First-principles data

| Compound | Symmetry | Theory | Result |
|---|---|---|---|
| cubic La$_{4}$Pd$_{12}$Si | No. 229 | r²SCAN | energy above the ground-state hull 0.0 meV per atom; cohesive energy 4.98 eV per atom; total density of states (TDOS) at E$_{F}$ 0.26 per eV per atom; bare Sommerfeld coefficient 10.4 mJ/(mol K²); crystallographic density D$_{x}$ 9.80 g/cc |
| hexagonal Mn$_{4}$ZnSnC$_{2}$ | No. 187 | r²SCAN | energy above the ground-state hull 102 meV per atom; cohesive energy 4.10 eV per atom; total density of states (TDOS) at E$_{F}$ 0.35 per eV per atom; bare Sommerfeld coefficient 6.56 mJ/(mol K²); crystallographic density D$_{x}$ 7.11 g/cc; E$_{form}$ (SOC) 0.010 eV per atom |
| tetragonal Sr$_{2}$RuRhSi$_{2}$ | No. 115 | r²SCAN | energy above the ground-state hull 0.0 meV per atom; cohesive energy 4.87 eV per atom; total density of states (TDOS) at E$_{F}$ 0.41 per eV per atom; bare Sommerfeld coefficient 5.76 mJ/(mol K²); crystallographic density D$_{x}$ 4.85 g/cc |
| tetragonal CaHfPt | No. 129 | r²SCAN | energy above the ground-state hull 8 meV per atom; cohesive energy 5.55 eV per atom; total density of states (TDOS) at E$_{F}$ 0.77 per eV per atom; bare Sommerfeld coefficient 5.46 mJ/(mol K²); crystallographic density D$_{x}$ 9.11 g/cc; E$_{form}$ (SOC) -0.839 eV per atom |
| tetragonal TaIr$_{2}$Zn | No. 139 | r²SCAN | energy above the ground-state hull 0.0 meV per atom; cohesive energy 6.56 eV per atom; total density of states (TDOS) at E$_{F}$ 0.25 per eV per atom; bare Sommerfeld coefficient 2.40 mJ/(mol K²); crystallographic density D$_{x}$ 17.67 g/cc; E$_{form}$ (SOC) -0.633 eV per atom |
| rhombohedral CoIr$_{2}$Pd | No. 166 | r²SCAN | energy above the ground-state hull 71 meV per atom; cohesive energy 5.71 eV per atom; total density of states (TDOS) at E$_{F}$ 1.22 per eV per atom; bare Sommerfeld coefficient 11.52 mJ/(mol K²); crystallographic density D$_{x}$ 16.68 g/cc; E$_{form}$ (SOC) 0.050 eV per atom |
| TiNb5Ru10B4 | P4/m | r²SCAN | energy above the ground-state hull 0.0 meV per atom; cohesive energy 6.80 eV per atom; total density of states (TDOS) at E$_{F}$ 0.24 per eV per atom; bare Sommerfeld coefficient 11.6 mJ/(mol K²); crystallographic density D$_{x}$ 9.92 g/cc |
| hexagonal CePtCd | No. 189 | r²SCAN | energy above the ground-state hull 0.0 meV per atom; cohesive energy 4.47 eV per atom; total density of states (TDOS) at E$_{F}$ 1.06 per eV per atom; bare Sommerfeld coefficient 7.47 mJ/(mol K²); crystallographic density D$_{x}$ 10.73 g/cc; E$_{form}$ (SOC) -0.870 eV per atom |
| rhombohedral Ba$_{2}$In$_{17}$ | No. 166 | r²SCAN | energy above the ground-state hull 70 meV per atom; cohesive energy 2.57 eV per atom; total density of states (TDOS) at E$_{F}$ 0.42 per eV per atom; bare Sommerfeld coefficient 18.6 mJ/(mol K²); crystallographic density D$_{x}$ 6.80 g/cc |
| orthorhombic Zr$_{2}$Ir$_{5}$Si$_{3}$ | No. 36 | r²SCAN | energy above the ground-state hull 87 meV per atom; cohesive energy 7.04 eV per atom; total density of states (TDOS) at E$_{F}$ 0.35 per eV per atom; bare Sommerfeld coefficient 8.4 mJ/(mol K²); crystallographic density D$_{x}$ 13.49 g/cc; E$_{form}$ (SOC) -0.920 eV per atom |
| monoclinic Y$_{6}$P$_{2}$TeS$_{3}$ | No. 12 | r²SCAN | energy above the ground-state hull 49 meV per atom; cohesive energy 5.59 eV per atom; total density of states (TDOS) at E$_{F}$ 0.31 per eV per atom; bare Sommerfeld coefficient 8.9 mJ/(mol K²); crystallographic density D$_{x}$ 4.90 g/cc; E$_{form}$ (SOC) -2.033 eV per atom |
| cubic Co$_{2}$MnAl | No. 225 | r²SCAN | energy above the ground-state hull 0.0 meV per atom; cohesive energy 4.42 eV per atom; total density of states (TDOS) at E$_{F}$ 0.41 per eV per atom; bare Sommerfeld coefficient 3.88 mJ/(mol K²); crystallographic density D$_{x}$ 7.31 g/cc |
| monoclinic ScPtGaAl | No. 12 | r²SCAN | energy above the ground-state hull 23 meV per atom; cohesive energy 5.04 eV per atom; total density of states (TDOS) at E$_{F}$ 0.37 per eV per atom; bare Sommerfeld coefficient 3.52 mJ/(mol K²); crystallographic density D$_{x}$ 8.19 g/cc; E$_{form}$ (SOC) -1.002 eV per atom |
| tetragonal Zr$_{4}$In$_{3}$Al | No. 123 | r²SCAN | energy above the ground-state hull 13 meV per atom; cohesive energy 4.64 eV per atom; total density of states (TDOS) at E$_{F}$ 0.59 per eV per atom; bare Sommerfeld coefficient 11.20 mJ/(mol K²); crystallographic density D$_{x}$ 7.19 g/cc |
| monoclinic Mg$_{2}$Sb | No. 12 | r²SCAN | energy above the ground-state hull 140 meV per atom; cohesive energy 2.28 eV per atom; total density of states (TDOS) at E$_{F}$ 0.31 per eV per atom; bare Sommerfeld coefficient 2.19 mJ/(mol K²); crystallographic density D$_{x}$ 3.95 g/cc; E$_{form}$ (SOC) -0.290 eV per atom |
| Y4SnGeN2 | P-6m2 | r²SCAN | energy above the ground-state hull 144 meV per atom; cohesive energy 5.44 eV per atom; total density of states (TDOS) at E$_{F}$ 0.27 per eV per atom; bare Sommerfeld coefficient 4.96 mJ/(mol K²); crystallographic density D$_{x}$ 5.96 g/cc; E$_{form}$ (SOC) -1.294 eV per atom |
| Ca4AuZn3 | Pmm2 | r²SCAN | energy above the ground-state hull 20 meV per atom; cohesive energy 2.43 eV per atom; total density of states (TDOS) at E$_{F}$ 0.68 per eV per atom; bare Sommerfeld coefficient 12.80 mJ/(mol K²); crystallographic density D$_{x}$ 4.43 g/cc; E$_{form}$ (SOC) -0.415 eV per atom |
| orthorhombic Ca$_{3}$La$_{3}$Pd$_{4}$ | No. 38 | r²SCAN | energy above the ground-state hull 20 meV per atom; cohesive energy 4.10 eV per atom; total density of states (TDOS) at E$_{F}$ 0.73 per eV per atom; bare Sommerfeld coefficient 17.2 mJ/(mol K²); crystallographic density D$_{x}$ 5.96 g/cc |
| tetragonal MoRhPdPt | No. 99 | r²SCAN | energy above the ground-state hull 50 meV per atom; cohesive energy 5.42 eV per atom; total density of states (TDOS) at E$_{F}$ 0.77 per eV per atom; bare Sommerfeld coefficient 7.20 mJ/(mol K²); crystallographic density D$_{x}$ 14.02 g/cc; E$_{form}$ (SOC) -0.204 eV per atom |
| tetragonal IrPdAl$_{2}$ | No. 123 | r²SCAN | energy above the ground-state hull 50 meV per atom; cohesive energy 5.53 eV per atom; total density of states (TDOS) at E$_{F}$ 0.30 per eV per atom; bare Sommerfeld coefficient 2.88 mJ/(mol K²); crystallographic density D$_{x}$ 10.6 g/cc; E$_{form}$ (SOC) -0.916 eV per atom |
| triclinic Zr$_{13}$Pt$_{2}$ | No. 2 | r²SCAN | energy above the ground-state hull 68 meV per atom; cohesive energy 5.96 eV per atom; total density of states (TDOS) at E$_{F}$ 1.00 per eV per atom; bare Sommerfeld coefficient 35.6 mJ/(mol K²); crystallographic density D$_{x}$ 7.90 g/cc; E$_{form}$ (SOC) -0.268 eV per atom |
| monoclinic Ba$_{7}$Au$_{5}$ | No. 12 | r²SCAN | energy above the ground-state hull 14 meV per atom; cohesive energy 3.28 eV per atom; total density of states (TDOS) at E$_{F}$ 0.64 per eV per atom; bare Sommerfeld coefficient 18.2 mJ/(mol K²); crystallographic density D$_{x}$ 6.62 g/cc; E$_{form}$ (SOC) -0.659 eV per atom |
| trigonal Y$_{2}$ZrN$_{3}$ | No. 164 | r²SCAN | energy above the ground-state hull 6 meV per atom; cohesive energy 6.69 eV per atom; total density of states (TDOS) at E$_{F}$ 0.18 per eV per atom; bare Sommerfeld coefficient 2.52 mJ/(mol K²); crystallographic density D$_{x}$ 6.33 g/cc |
| Ti3AuGa2 | P4/mmm | r²SCAN | energy above the ground-state hull 17 meV per atom; cohesive energy 4.35 eV per atom; total density of states (TDOS) at E$_{F}$ 0.71 per eV per atom; bare Sommerfeld coefficient 10.08 mJ/(mol K²); crystallographic density D$_{x}$ 8.36 g/cc; E$_{form}$ (SOC) -0.509 eV per atom |